Calculations on FePd2Cu in P4/mmm (+1.5% uniaxial strain along [001], other dimensions held) with r2SCAN+rVV10 yield a density of states within about 0.2 eV of the Fermi energy of 0.566 states/eV per atom, an average band velocity magnitude at EF of 5.153 10⁵ m/s, a spin polarisation in the vicinity of the Fermi level of -54.62 %, a highest spin magnetic moment among all atomic sites of 3.360 μB, a strain energy per atom of 1.868 meV per atom and a tension-positive uniaxial stress of 3.040 GPa.

Calculations on Au2BaGeSn in P4/nmm with DFT-r2SCAN yield a L* (CIELAB colour) of 78, a CIELAB a* of -2, a CIELAB b* of 8 and a chroma C* of 8.

Calculations on PSi in C2/m (under uniaxial strain of +3% in the [010] direction) with PET-MAD-S 1.6+D3(BJ) (machine-learned potential) yield a lowest zone-center optical phonon frequency (negative if imaginary) of 93.53 cm^-1.

Calculations on Li2SiSrTe4 in I-42m with r2SCAN+rVV10 yield a mean atomic volume of 29.6 Å^3/atom.

With r2SCAN+rVV10, we obtain for C18H20MnN4O8 in P-1 an incompressibility of 22 GPa.

Calculations on a Zn-on-Ga substitution (site 1 of 2) in FeGa2MnRu4 in P4/mmm (substitution level 1/8) with r2SCAN+rVV10 yield a ΔE_sub of 1.03 eV.

Calculations on NbRhIrZn in I-4m2 with DFT-r2SCAN yield a spectral reflectance R(λ) at 450 nm of 54 %, a spectral reflectance R(λ) at 550 nm of 53 %, a spectral reflectance R(λ) at 633 nm of 54 % and a spectral reflectance R(λ) at 650 nm of 55 %.

With DFT-HSE06, we obtain for BeTe in F-43m (carriers: electrons) a smallest principal electron effective mass (HSE06) of 0.37 m_0, a HSE06 electron effective mass along the heaviest direction of 0.37 m_0, an assured HSE06 electron DOS effective mass of 1.01 m_0, an electron Fermi-surface complexity factor calculated with the HSE06 hybrid functional of 4.5, an assured electron complexity factor (HSE06) of 4.5 and a HSE06 minimum direct CB1–CB2 splitting near the CBM of 0.69 eV.

With DFT-r2SCAN, we obtain for ordered CdSn0.5Ge0.5As2 in I-4 a unit cell dimension a of 6.059 Å, a c-axis length of 11.68 Å, a mass per unit volume of 5.546 g cm⁻³ and a mean distance to the closest neighbouring atom of 2.521 Å.

Calculations on BrCl5Li6 in C2/m with DFT-r2SCAN yield a hole effective mass along a direction 2° from [101] of 0.74 m_0, a hole effective mass along a direction 2° from [10−1] of 3.1 m_0 and a m*h,b of 7.0 m_0.

Calculations on BiCu7O12 in Im-3 with DFT-r2SCAN yield a single-crystal elastic constant C11 of 338 GPa, a single-crystal elastic constant C12 of 138 GPa and a single-crystal elastic constant C44 of 89.6 GPa.

With r2SCAN+SOC, we obtain for p-type carriers in cubic Br3CaCs a maximum power factor per unit relaxation time (PF/τ) at 300 K of 18 ×10¹⁰ W/(m K² s), a maximum power factor per unit relaxation time (PF/τ) at 600 K of 38 ×10¹⁰ W/(m K² s) and a maximum power factor per unit relaxation time (PF/τ) at 900 K of 49 ×10¹⁰ W/(m K² s).

Calculations on Al2Au5Cu5 in C2/m with DFT-r2SCAN yield a mean atomic volume of 14.5 Å^3/atom.

With r2SCAN+U, we obtain for IrNiO4 in P2/c an E_f of -0.96 eV per atom.

In experiments on WO3 (phase not stated), the band gap is 2.8 eV (indirect, approximate). Calculations on WO3 in Pbcm with DFT-HSE06 yield a calculated band gap of 2.66 eV.

Calculations on AlSe8W4 in F-43m with DFT-r2SCAN yield a single-crystal elastic constant C11 of 150 GPa, a single-crystal elastic constant C12 of 62.1 GPa and a single-crystal elastic constant C44 of 60.1 GPa.